First-principles data

NiCu3 (Pm-3m) / PBEsol+DMFT at 600 K with a fixed double counting / relative DMFT spectral weight of the magnetic ions at the poorer gap edge (taken as 0 for no gap or a gap set by a wide band): 0.00 %
Mn2V3C4 (P-3m1, #164), double counting: fixed, bands: r2scan, kelvin: 600 / r²SCAN+DMFT at 600 K with a fixed double counting / relative DMFT spectral weight of the magnetic ions at the poorer gap edge (taken as 0 for no gap or a gap set by a wide band): 0.00 %
Co3Fe2Si (P-3m1, #164), double counting: fixed, bands: pbesol, kelvin: 600 / PBEsol+DMFT at 600 K with a fixed double counting / relative DMFT spectral weight of the magnetic ions at the poorer gap edge (taken as 0 for no gap or a gap set by a wide band): 0.00 %
TaMn2B4 (Immm), double counting: fixed, kelvin: 600 / r²SCAN+DMFT at 600 K with a fixed double counting / relative DMFT spectral weight of the magnetic ions at the poorer gap edge (taken as 0 for no gap or a gap set by a wide band): 0.00 %
Sn4Fe4Zr3 (Pnma, #62) / r²SCAN+DMFT at 600 K with a fixed double counting / relative DMFT spectral weight of the magnetic ions at the poorer gap edge (taken as 0 for no gap or a gap set by a wide band): 0.00 %
Ge2VN4 (P63/mmc), double counting: fixed, bands: pbesol, kelvin: 600 / PBEsol+DMFT at 600 K with a fixed double counting / relative DMFT spectral weight of the magnetic ions at the poorer gap edge (taken as 0 for no gap or a gap set by a wide band): 0.00 %
Li8Mn3Sn4O15 (Cm), double counting: following, kelvin: 600 / r²SCAN+DMFT at 600 K / relative DMFT spectral weight of the magnetic ions at the poorer gap edge (taken as 0 for no gap or a gap set by a wide band): 0.00 %
FeBa3SbO7 (Cmcm, #63), double counting: following, bands: pbesol, kelvin: 600 / PBEsol+DMFT at 600 K / relative DMFT spectral weight of the magnetic ions at the poorer gap edge (taken as 0 for no gap or a gap set by a wide band): 23 %
SnNbSb (Fmmm, #69) / PBEsol+DMFT at 600 K with a fixed double counting / relative DMFT spectral weight of the magnetic ions at the poorer gap edge (taken as 0 for no gap or a gap set by a wide band): 0.00 %
LiCa2NiN2 (P42/mnm), double counting: fixed, bands: pbesol, kelvin: 600 / PBEsol+DMFT at 600 K with a fixed double counting / relative DMFT spectral weight of the magnetic ions at the poorer gap edge (taken as 0 for no gap or a gap set by a wide band): 48 %
MnS2 (I-42d), double counting: fixed, bands: r2scan, kelvin: 600 / r²SCAN+DMFT at 600 K with a fixed double counting / relative DMFT spectral weight of the magnetic ions at the poorer gap edge (taken as 0 for no gap or a gap set by a wide band): 0.00 %